Computed values

r²SCAN gives LiNd5S8 (I-4) a conduction-band effective mass of 0.65 m0.

GGA-PBEsol gives orthorhombic ZrAuAgK$_{2}$S$_{4}$ (C222, orthorhombic) a conduction-band effective mass of 0.34 m0.

r²SCAN+rVV10 gives monoclinic AcTbNa$_{2}$Se$_{4}$ (P2/m, monoclinic) a conduction-band effective mass of 0.55 m0.

r²SCAN+rVV10 predicts that triclinic C$_{24}$H$_{28}$N$_{2}$O$_{6}$ (P$\bar{1}$, triclinic) has a conduction-band effective mass of 15.00 m0.

r²SCAN+U gives MnWF6 (R-3) a conduction-band effective mass of 26.00 m0.

r²SCAN+rVV10 predicts that triclinic C$_{8}$H$_{16}$Cl$_{2}$N$_{2}$OPtS (P$\bar{1}$, triclinic) has a conduction-band effective mass of 13.00 m0.

GGA-PBEsol gives trigonal Ag$_{2}$SrS$_{2}$ (P$\bar{3}$m1, trigonal) a conduction-band effective mass of 0.14 m0.

r²SCAN+rVV10 predicts that orthorhombic C$_{12}$H$_{16}$Cu$_{2}$N$_{8}$ (Fdd2, orthorhombic) has a conduction-band effective mass of 7.10 m0.

r²SCAN+rVV10 predicts that rhombohedral aluminum trichloride (R$\bar{3}$, rhombohedral) has a conduction-band effective mass of 1.40 m0.

HISS predicts that tetragonal ScSbO$_{4}$ (I4$_{1}$/a, tetragonal) has a conduction-band effective mass of 0.49 m0.

r²SCAN+rVV10 gives C11H12O6 (P-1) a conduction-band effective mass of 4.30 m0.

WC gives monoclinic Cs$_{2}$H$_{2}$S (C2/c, monoclinic) a conduction-band effective mass of 0.47 m0.

r²SCAN gives monoclinic FrAgN$_{2}$O$_{6}$ (C2/m, monoclinic) a conduction-band effective mass of 3.90 m0.

rVV10 gives orthorhombic GaInS$_{2}$Se (Cmc2$_{1}$, orthorhombic) a conduction-band effective mass of 0.13 m0.

GGA-PBEsol predicts that trigonal RuLiF$_{6}$ (P312, trigonal) (remark: doubtful) has a conduction-band effective mass of 5.26 m0.

r²SCAN gives monoclinic USc$_{2}$Li$_{2}$Se$_{6}$ (C2/m, monoclinic) a conduction-band effective mass of 4.70 m0.

r²SCAN+D3(BJ) predicts that C2Cl4N3P (Cmcm) (remark: doubtful) has a conduction-band effective mass of 4.38 m0.

BEEF-vdW gives cubic RbTlSe (F$\bar{4}$3m, cubic) a conduction-band effective mass of 0.62 m0.

DFT-LDA predicts that cubic Rb2KIrO6 (Fm-3m, No. 225) has a conduction-band effective mass of 0.93 m0.

OFR2 predicts that tetragonal CIN (P4/nmm, tetragonal) has a conduction-band effective mass of 1.07 m0.

r²SCAN+D4 predicts that tetragonal Cs5AuSOSe (P4mm) has a conduction-band effective mass of 0.51 m0.

PBEsol+D3(BJ) gives orthorhombic CsPSSe$_{2}$ (Immm, orthorhombic) (remark: doubtful: it relaxed to a cell whose proportions differ from the given one's by over 8%) a conduction-band effective mass of 0.49 m0.

r²SCAN+rVV10 gives OsCl3F (Pmma) a conduction-band effective mass of 3.50 m0.

r²SCAN+U+rVV10 gives monoclinic Fe$_{2}$LiCsCl$_{8}$ (C2/m, monoclinic) a conduction-band effective mass of 35.00 m0.